Simulation summary

When amorphous Be0.8Ti0.2O1.2 on monolayer MoS2 is calculated with r²SCAN (remark: a learned potential made the glass; this method failed its lab check), the gate insulator density ρ_ins is 2.652 g/cm³ and the optical dielectric constant of the insulator is 3.164.

When a-Hf₀.₆Ga₀.₄O₁.₃₁N₀.₃₃ on a SiGe₃ substrate is calculated with r²SCAN (remark: a learned potential made the glass; this method failed its lab check), the gate insulator density ρ_ins is 7.750 g/cm³ and the optical dielectric constant of the insulator is 4.307.

When a-Ga₀.₆Ti₀.₄O₁.₇ on a 4H-SiC substrate is calculated with r²SCAN (remark: a learned potential made the glass), the gate insulator density ρ_ins is 4.125 g/cm³ and the optical dielectric constant of the insulator is 3.747.